DFT results

Compound & Symmetry & Theory & Remark & Total spin moment per formula unit [μB] \\
\hline
tetragonal Li$_{2}$SrF$_{4}$ & I422 & DFT (r2SCAN) & - & 0.00 \\
tetragonal Cu$_{2}$GaVSe$_{4}$ & I-4 & PBE+U & another spin order may be lower & 2.0 \\
rhombohedral Sc$_{2}$MnTiO$_{6}$ & R3 & DFT (r2SCAN) & other calculations of this phase find no net moment & 5.0 \\
cubic Fe$_{2}$TiSi & F-43m & DFT (r2SCAN) & - & 4.53 \\